First-principles data

Zn2GaPN4 (space group Pm); r2SCAN meta-GGA; unit cell volume (32 atoms) 341.1 Å³